Computed values

Compound; Symmetry; Functional; Remark; Result
ZrNb; P4/nmm; rev-vdW-DF2; -; "volume of the conventional unit cell 80.76 Å³; number of formula units Z 2"
BeCuGaTe3; Cm; r2SCAN; -; "volume of the unit cell (12 atoms) 308.2 Å³; volume per atom 25.69 Å³"
In2GaN2As; P3m1; LDA; -; volume of the unit cell (6 atoms) 103.2 Å³
TiVGe; I4/mmm; PBEsol; -; "volume of the conventional unit cell 175.7 Å³; number of formula units Z 4; volume per atom 14.64 Å³"
Ca6ZrO8; Fm-3m; PBEsol; -; "volume of the conventional unit cell 853.7 Å³; number of atoms in the cell 60"
Cu3WAs2; P-4m2; r2SCAN+rVV10; -; "cell volume V 86.96 Å³; number of formula units Z 1"
Ag3AsSe4; I-42m; PET-OMat-S (machine-learned potential); -; unit cell volume (16 atoms) 430.4 Å³
Co2NiGe; I4/mmm; r2SCAN; -; "unit cell volume (8 atoms) 90.80 Å³; volume per atom 11.35 Å³"
YAuAg; Cmcm; vdW-DF-cx; -; cell volume V (Z = 4) 251.0 Å³
BeZn2SeTe2; P3m1; PBEsol; -; "cell volume V (Z = 1) 144.6 Å³; volume per atom 24.10 Å³"
Tl2NiPbTe4; I-42m; PBEsol; -; "volume of the conventional unit cell 450.0 Å³; number of formula units Z 2"
CrMg6; Fm-3m; PBEsol; not the ground state; "unit cell volume 636.1 Å³; number of atoms in the cell 28; volume per atom 22.72 Å³"
Zr3Ti2S7Se3; P3m1; r2SCAN+D3(BJ); -; unit cell volume (15 atoms) 331.0 Å³
Ca2AlSi3; Imm2; PBEsol; -; "volume of the conventional unit cell 246.6 Å³; number of formula units Z 2"
CsLuZnF6; P312; PET-MAD-S 1.6+D3(BJ) (machine-learned potential); -; "unit cell volume 173.5 Å³; number of atoms in the cell 9"
Rb5Li6B11O22; C2; PBEsol; -; conventional cell volume (88 atoms) 1093 Å³
YTaN2O; P4mm; r2SCAN; -; "cell volume 68.03 Å³; number of formula units Z 1; volume per atom 13.61 Å³"
MgCuSn; P-62m; r2SCAN; -; "cell volume 167.1 Å³; number of formula units Z 3; volume per atom 18.57 Å³"
FeGa2F9; P-3m1; PBE; -; "cell volume (Z = 1) 171.7 Å³; volume per atom 14.31 Å³"
Hf2ZrS4Se2; P3m1; SevenNet-l3i5+D3(BJ) (machine-learned potential); -; "volume of the unit cell 203.9 Å³; number of atoms in the cell 9"
TaV6Sn6; P6/mmm; PBE; -; "unit cell volume 235.2 Å³; number of formula units Z 1; volume per atom 18.09 Å³"
Y2ZnAl6; C2/m; HSE06; -; "volume of the conventional unit cell (Z = 2) 345.9 Å³; volume per atom 19.22 Å³"
Ni2ScGe2; I4/mmm; AM05; -; "unit cell volume 146.9 Å³; number of atoms in the cell 10; volume per atom 14.69 Å³"
CsNO2; Imm2; MACE-MPA-0 (machine-learned potential); doubtful: it relaxed to a cell whose proportions differ from the given one's by over 8%; cell volume (8 atoms) 203.2 Å³